Computed values

r2SCAN meta-GGA run on orthorhombic YPd3Ag2 (Cmmm) finished: absorptive part of the interband relative permittivity at 3 eV = 14, absorptive part of the interband relative permittivity at 5 eV = 7.3
r2SCAN+rVV10 run on rhombohedral NaSbTe2 (R-3m) finished: cell volume per atom = 31.0 Å^3/atom
r2SCAN with HSE06's shift run on In-Ge-Sn-O glass (cation ratio In:Ge:Sn = 70:25:5) (remark: a learned potential made the glass) finished: n at 633 nm = 2.038
r2SCAN meta-GGA run on cubic AgCr2S4 (Fd-3m) finished: dNN(Cr–S) = 2.40 Å, dNN(Ag–S) = 2.44 Å
r2SCAN meta-GGA run on rhombohedral RbLi2SbBr6 (R-3) finished: lowest optical-branch frequency at the BZ center (negative for an imaginary mode) = 40.00 1/cm, mean electronic dielectric constant ε∞ = 3.188, static refractive index n(0) averaged over directions = 1.786, extraordinary minus ordinary refractive index = -0.231
r2SCAN meta-GGA run on rhombohedral bismuth indate (R3c) finished: ordinary refractive index = 2.335, refractive index for light polarized along the c axis = 2.256
rev-vdW-DF2 run on monoclinic Ge6TeSeS4 (Cm) finished: alloy formation enthalpy from the Cm parent compounds Ge6TeSe5 and Ge6TeS5 = 1.449 meV atom⁻¹
r2SCAN+rVV10 shifted to the HSE06 gap run on monoclinic K2Na2US4 (C2/m) finished: refractive index at 589 nm for light polarized at 25° to a = 1.88, refractive index at 589 nm for light polarized at 20° to b = 1.99, index of refraction at 589 nm for light polarized 64° from the c-axis = 2.00